Within r2SCAN meta-GGA, MgRuP (space group Pnma) is found to have an interband ε_2 at 0.5 eV of 21, an interband ε_2 at 0.75 eV of 16, an interband ε_2 at 1 eV of 15, an interband ε_2 at 1.25 eV of 21, an interband ε_2 at 1.5 eV of 20 and an interband ε_2 at 2 eV of 15.
Co2NiZnC (space group P4/mmm) was studied in r2SCAN meta-GGA, where its interband ε_2 at 3 eV equals 8.5 and its interband ε_2 at 5 eV equals 9.3.